Computed values

## GeSi7C8 (#160)
PBE results
volume of the conventional unit cell (hexagonal axes): 514.0 Å³
number of formula units Z: 3
volume per atom: 10.71 Å³

## Cr2O5·H2O (#1)
r2SCAN results
volume of the conventional unit cell (10 atoms): 110.8 Å³